Simulation summary

formula & symmetry & theory & lowest optical phonon at the zone centre (negative if imaginary) [cm⁻¹] \\
\hline
Zr2Co2AsSb & R3m & DFT-PBE & 129.7 \\
Hf2VCN2 & P3m1 & PET-OMat-S (machine-learned potential) & 95.26 \\